Within DFT-r2SCAN, Ta2Fe3Mn (R-3m) is found to have a lowest Γ-point phonon frequency excluding acoustic modes (imaginary reported as negative) of 134.5 cm⁻¹.
Within PET-OMAD-S (machine-learned potential), YSc2InN (P4/mmm) (-0.75% axial strain in the [110] direction) is found to have a lowest Γ-point phonon frequency excluding acoustic modes (imaginary reported as negative) of 112.6 cm⁻¹.
GeF4 (I-43m) (external pressure of 4 GPa) was studied in rVV10 (remark: doubtful: two programs disagree under rVV10), where its lowest Γ-point phonon frequency excluding acoustic modes (imaginary reported as negative) equals 150.8 cm⁻¹.
Within DFT-r2SCAN, CrB-type YGe (Cmcm) (+0.8% biaxial strain in the (001) plane) is found to have a lowest Γ-point phonon frequency excluding acoustic modes (imaginary reported as negative) of 106.3 cm⁻¹.
Within DFT-HSE06, MnFe7 (Fm-3m) (keeping the MnNi7 lattice) is found to have a lowest Γ-point phonon frequency excluding acoustic modes (imaginary reported as negative) of 122.8 cm⁻¹.
Within DFT-r2SCAN, IrRhPt10 (C2/m) is found to have a lowest Γ-point phonon frequency excluding acoustic modes (imaginary reported as negative) of 79.45 cm⁻¹.
Ca2Pd3Cu (R-3m) was studied in MACE-MPA-0 (machine-learned potential), where its lowest Γ-point phonon frequency excluding acoustic modes (imaginary reported as negative) equals 72.49 cm⁻¹.
When ZnSe (F-43m) is measured, the refractive index is 2.44 (at 2300 nm). When ZnSe (zincblende, F-43m) is measured, the electronic permittivity is 6.1. 2H-ZnSe was studied in PBEsol+D3(BJ), where its lowest Γ-point phonon frequency excluding acoustic modes (imaginary reported as negative) equals 48.55 cm⁻¹, its average electronic part of the relative permittivity equals 7.192 and its mean long-wavelength refractive index equals 2.682.